| Formula | Theory | Remark | Valence-band edge of the film above that of the substrate [eV] | Conduction-band edge of the film above that of the substrate [eV] |
|---|---|---|---|---|
| Fm-3m LiF(100) on I41/a BaWO4(001) | r²SCAN+rVV10 with HSE06 band edges | - | -1.42 | 4.21 |
| P-3m1 SnSe2(0001) on Fd-3m Si(100), fit 3 | r²SCAN+rVV10 with HSE06 band edges | - | -0.130 | 0.0227 |
| ZnAl2O4(111) deposited on NiPS3(001) | r²SCAN+rVV10 with HSE06 band edges | - | 0.741 | 3.79 |
| Ge(110) deposited on AlP(110) | r²SCAN+rVV10 with HSE06 band edges | - | 1.96 | 0.36 |
| Ca3V2O8(100) deposited on K2HgO2(110) | r²SCAN+rVV10 with HSE06 band edges | - | -1.84 | -0.13 |
| Pbca HfO2(010) on Fm-3m SrO(100) | r²SCAN+rVV10 with HSE06 band edges | - | -0.626 | 0.608 |
| SrP(10-10) deposited on La2SiO5(10-1) | r²SCAN+rVV10 with HSE06 band edges | - | 3.40 | -1.71 |
| AlPO4(0001) deposited on SnS2(0001) | r²SCAN+rVV10 with HSE06 band edges | - | -0.93 | 4.62 |
| BeF2(10-10) deposited on BaSi2O5(100) | r²SCAN+rVV10 with HSE06 band edges | - | -3.07 | 1.31 |
| LiAlGe(110) deposited on MoSe2(0001) | r²SCAN+rVV10 with HSE06 band edges | - | 1.06 | -0.0129 |
| C2/m Al2O3(100) on P4/nmm NdSF(001) | r²SCAN+rVV10 with HSE06 band edges | 4f levels left out | -0.81 | 3.78 |
| Cu2HgSiSe4(010) deposited on Ba2ZrO4(001) | r²SCAN+rVV10 with HSE06 band edges | - | 1.13 | -2.44 |
| trigonal La2O3(0001) deposited on Bi2Te3(0001) | r²SCAN+rVV10 with HSE06 band edges | - | -1.36 | 3.66 |
| Pca21 CoAsS(010) on I41/a SrWO4(001) | r²SCAN+rVV10 with HSE06 band edges | - | 3.10 | -1.07 |
| R-3m Sr3P2O8(01-15) on I-42d CuGaSe2(103) | r²SCAN+rVV10 with HSE06 band edges | - | -3.66 | 2.52 |
| R-3c Ga2O3(0001) on P63/mmc MoSe2(0001) | r²SCAN+rVV10 with HSE06 band edges | - | -2.18 | 1.05 |